First-principles data

We ran DFT-r2SCAN on Ti<sub>4</sub>Co<sub>3</sub>Zn intermetallic (space group Pmmm, No. 47) and found that its fractional change in magnetic moment per fractional change in volume is 2.09 and its inverse volume compressibility is 147 GPa.

We ran r2SCAN+rVV10 on the barium strontium zinc germanide BaSr<sub>2</sub>Zn<sub>2</sub>Ge<sub>2</sub> (space group R-3m, No. 166) and found that its interband ε<sub>2</sub> at 3 eV is 6.3 and its interband ε<sub>2</sub> at 5 eV is 6.0.

When InAsS (space group P21/m) (+0.8% uniaxial strain along [100]) is calculated with DFT-r2SCAN, the volume is 22.3 Å^3/atom.

We ran G₀W₀@r2SCAN on the aluminum osmium tungsten oxide Al<sub>8</sub>OsW<sub>11</sub>O<sub>48</sub> (space group P1, No. 1) (start: r²SCAN) and found that its minimum direct band gap E<sub>g</sub> (G0W0 on r2SCAN) is 4.02 eV and its smallest vertical gap minus band gap by single-shot GW on r2SCAN orbitals is 0.00 eV.

When the aluminum scandium gallium nitride AlSc<sub>2</sub>Ga<sub>2</sub>N<sub>5</sub> (space group R-3m, No. 166) is calculated with DFT-PBEsol, the m<sub>e</sub>* is 0.43 m_0.

We ran r2SCAN+U on the lanthanum nickel oxide La<sub>2</sub>NiO<sub>4</sub> (space group Cmce, No. 64) and found that its convex hull distance ΔE<sub>hull</sub> is 10 meV/atom and its density ρ is 6.96 g/cm^3. In experiments on La2NiO4 (Fmmm), the density is 7.02 g/cm³ (powder, 298 K, from literature cell parameters, X-ray density).

We ran DFT-r2SCAN on Sr3Al2P4 (space group C2/c) and found that its B<sub>0</sub> is 56 GPa.

We ran DFT-r2SCAN on Sc4HfGa5 (space group P4/mmm) and found that its T<sub>MFA</sub> is 211 K, its Curie-Weiss temperature θ<sub>CW</sub> is 177 K and its bandwidth of the spin-wave dispersion is 815 meV.